{"formula": "Sc3AlN4", "sg": "P-43m", "xc": "LDA", "cell volume V [Å³]": 103.4, "number of formula units Z": 1}
{"formula": "hcp Ni", "xc": "LDA", "cell volume V (2 atoms) [Å³]": 20.16}
{"formula": "L12 YIn3", "xc": "r²SCAN", "cell volume V (4 atoms) [Å³]": 98.20}
{"formula": "LiAgAl2Si2", "sg": "P-3m1", "xc": "GGA-PBE", "cell volume V (6 atoms) [Å³]": 106.9}
{"formula": "Hf2Ta", "sg": "P-3m1", "xc": "r²SCAN", "cell volume V [Å³]": 61.74, "number of atoms in the cell": 3}
{"formula": "TlGa3O4Cl4", "sg": "Fmm2", "xc": "SCAN+rVV10", "cell volume V [Å³]": 818.6, "number of atoms in the cell": 48}
{"formula": "Ruddlesden-Popper Ba2PbO4", "sg": "I4/mmm", "xc": "r²SCANh", "cell volume V [Å³]": 246.0, "number of atoms in the cell": 14}
{"formula": "cubic CsPbF3", "sg": "Pm-3m", "xc": "GGA-PBE", "cell volume V [Å³]": 117.3, "number of formula units Z": 1}
{"formula": "Sb3InSe2S2Te2", "sg": "Cm", "xc": "PET-OMat-S+D3(BJ) (machine-learned potential)", "cell volume V (Z = 2) [Å³]": 532.0}
{"formula": "PdAu5", "sg": "Cmmm", "xc": "SevenNet-l3i5 (machine-learned potential)", "cell volume V (12 atoms) [Å³]": 211.6, "volume per atom [Å³]": 17.63}
{"formula": "MgSn3O4", "sg": "I4mm", "xc": "rev-vdW-DF2", "cell volume V [Å³]": 280.5, "number of formula units Z": 2}
{"formula": "Li2GeSe3", "sg": "Cmc2_1", "xc": "r²SCAN", "cell volume V [Å³]": 574.3, "number of formula units Z": 4}